{"compound": "Ag7V18O48", "space_group": "P1, #1", "method": "r2SCAN+U", "energy above hull [meV/atom]": 1, "density [g/cm³]": 4.42}
{"compound": "YbCl2", "space_group": "Pbca, #61", "method": "r²SCAN", "energy above hull [meV/atom]": 0.0, "cohesive energy [eV/atom]": 4.16, "density [g/cm³]": 5.44, "formation energy with spin-orbit coupling [eV/atom]": -2.577, "experiment": "density 5.299 g/cm³ (SrI2 type, 298 K, X-ray diffraction), formation enthalpy -800 kJ/mol (298 K)"}
{"compound": "CsRbSe", "space_group": "Pnma, #62", "method": "r2SCAN+rVV10", "energy above hull [meV/atom]": 0.0, "cohesive energy [eV/atom]": 2.75, "density [g/cm³]": 4.11}